DFT results

CdO in P63/mmc
functional: r²SCAN
reflectance (589 nm): 18.27 %
index of refraction at 589 nm: 2.361
imaginary refractive index (589 nm): 0.510
index of refraction at 193 nm: 1.994
imaginary refractive index (193 nm): 0.633
expt.: CdO (NaCl type, Fm-3m): refractive index = 2.49 (average over various wavelengths)

AlSnAu2Y in P4/nmm
functional: GGA-PBEsol
remark: doubtful
reflectance (589 nm): 53.30 %
imaginary refractive index (589 nm): 3.123

Sr2MgSe3 in Immm
functional: HSE06+BSE
reflectance (589 nm): 20.58 %
index of refraction at 589 nm: 2.661